Computed values

With r2SCAN+rVV10, we obtain for orthorhombic Ag2SnBi (space group Pbcm) an average Bader charge of Ag of -0.25 e, an average Bader charge of Sn of 0.34 e and an average Bader charge of Bi of 0.16 e.
With r2SCAN+rVV10, we obtain for monoclinic C8H12N2O3 (space group P21) an average Bader charge of C of 0.53 e, an average Bader charge of H of 0.15 e, an average Bader charge of O of -1.22 e and an average Bader charge of N of -1.18 e.
With r2SCAN meta-GGA, we obtain for HfZr3N2 (space group P-3m1) an average Bader charge of Hf of 0.48 e, an average Bader charge of Zr of 1.16 e and an average Bader charge of N of -1.95 e.
Calculations on tetragonal La2Cu4AgGa3 (space group P-4m2) with r2SCAN meta-GGA yield an average Bader charge of La of 1.55 e, an average Bader charge of Cu of -0.46 e, an average Bader charge of Ag of -0.44 e and an average Bader charge of Ga of -0.28 e.
Calculations on orthorhombic SrLa2O4 (space group Cmcm) with r2SCAN meta-GGA yield an average Bader charge of Sr of 1.59 e, an average Bader charge of La of 2.06 e and an average Bader charge of O of -1.43 e.
Calculations on rhombohedral Ti3V2W(PO4)6 (space group R3) with r2SCAN+U yield an average Bader charge of Ti of 2.37 e, an average Bader charge of V of 1.63 e, an average Bader charge of W of 2.19 e, an average Bader charge of P of 3.91 e and an average Bader charge of O of -1.50 e.
Calculations on monoclinic Pd8BAs2 (space group C2/m) with r2SCAN meta-GGA yield an average Bader charge of Pd of -0.06 e, an average Bader charge of B of 0.18 e and an average Bader charge of As of 0.16 e.
Calculations on tetragonal HfNbMoZn (space group P4mm) with r2SCAN meta-GGA yield an average Bader charge of Hf of 1.16 e, an average Bader charge of Nb of 0.59 e, an average Bader charge of Mo of -0.90 e and an average Bader charge of Zn of -0.84 e.
With r2SCAN meta-GGA, we obtain for Sr2Pt4ZnSb3 (space group P-4m2) an average Bader charge of Sr of 1.45 e, an average Bader charge of Pt of -1.08 e, an average Bader charge of Zn of 0.42 e and an average Bader charge of Sb of 0.34 e.
With r2SCAN meta-GGA, we obtain for hexagonal TiRhAs (space group P-62m) an average Bader charge of Ti of 1.46 e, an average Bader charge of Rh of -0.66 e and an average Bader charge of As of -0.80 e.
Calculations on monoclinic Ag5PdTe6 (space group C2/m) with r2SCAN+rVV10 yield an average Bader charge of Ag of 0.18 e, an average Bader charge of Pd of -0.08 e and an average Bader charge of Te of -0.14 e.
Calculations on Pd3AuIn (space group Cmcm) with r2SCAN meta-GGA yield an average Bader charge of Pd of -0.17 e, an average Bader charge of Au of -0.35 e and an average Bader charge of In of 0.87 e.